Simulation summary

crystal; space group; system; method; tin isomer shift referenced to SnO2 or CaSnO3 [mm/s]; quadrupole splitting (QS) at the Sn site [mm/s]; principal component of the electric field gradient at the tin site [×10²¹ V/m²]; ηQ(Sn)
Y3RuAl3Sn2; P-62m; 119Sn Mössbauer parameters; DFT (r2SCAN); 1.78; 1.03; -12.5; 0.00